Simulation summary

Crystal & Space group & Case & Theory & Result \\
\hline
TaNi12Sn3 & P4/mmm & - & DFT (r2SCAN) & mean atoms-in-molecules (AIM) charge on Ta 1.36 e; mean atoms-in-molecules (AIM) charge on Ni -0.25 e; mean atoms-in-molecules (AIM) charge on Sn 0.55 e \\
ZnAlPSe & R3m, rhombohedral & phosphorus on the selenium site (PSe), in the growth limit that most favours this defect & r²SCAN with HSE06 band edges & ΔEf(q = +1) with the Fermi energy at the VBM 1.28 eV; ΔEf(q = 0) with the Fermi energy at the VBM 1.21 eV; ΔEf(q = -1) with the Fermi energy at the VBM 1.49 eV \\